DFT results

When MgTe (magnesium telluride) in P4_2/mnm, tetragonal is calculated with SCAN, the volume of the unit cell (8 atoms) is 279.7 Å³ and the volume per atom is 34.96 Å³.
When FeO in C2/m is calculated with PBE, the cell volume V is 202.5 Å³ and the number of atoms in the cell is 20.
We ran r2SCAN on TiTa3N6 in Cmm2, orthorhombic and found that its conventional cell volume (Z = 2) is 201.2 Å³.
When VWPt2 in Cmmm, orthorhombic is calculated with LDA, the cell volume V is 113.7 Å³, the number of atoms in the cell is 8 and the volume per atom is 14.21 Å³.
When WNb3S7Te in Pm, monoclinic is calculated with rev-vdW-DF2, the volume of the unit cell is 239.9 Å³ and the number of formula units Z is 1.
When PbSb2O6 (lead metaantimonate) in P-31m, trigonal is calculated with r2SCAN+rVV10, the unit cell volume (Z = 1) is 130.7 Å³.
When C5H9NO3S in P1, triclinic is calculated with optB88-vdW, the volume of the unit cell is 171.4 Å³ and the number of formula units Z is 1.
When AlB7P8 in P-6m2, hexagonal is calculated with GFN1-xTB (tight binding), the cell volume V is 275.2 Å³ and the number of atoms in the cell is 16.
We ran PBEsol on AlInGa8Sb10 in Pm, monoclinic and found that its unit cell volume is 586.0 Å³ and its number of atoms in the cell is 20.
When AgFeF4 in R-3, rhombohedral is calculated with r2SCAN, the cell volume (hexagonal axes) is 756.0 Å³, the number of formula units Z is 9 and the volume per atom is 14.00 Å³.
We ran PBEsol on V2CoAl in Immm, orthorhombic and found that its unit cell volume (8 atoms) is 97.23 Å³.
When Fe3Co2Rh2 in R-3m, rhombohedral is calculated with r2SCAN, the unit cell volume (hexagonal axes, 21 atoms) is 263.1 Å³.
When GeSeS in Pmm2 is calculated with r2SCAN+rVV10, the conventional cell volume is 72.87 Å³ and the number of formula units Z is 1.
We ran OFR2 on L21 Ru2MnGa and found that its unit cell volume is 207.4 Å³ and its number of formula units Z is 4.
When InSc2AlO6 in R3, rhombohedral is calculated with PBE, the cell volume (hexagonal axes) is 342.6 Å³, the number of formula units Z is 3 and the volume per atom is 11.42 Å³.
We ran LDA on PbI2 (plumbous iodide) in P-3m1, trigonal and found that its cell volume (Z = 1) is 117.4 Å³.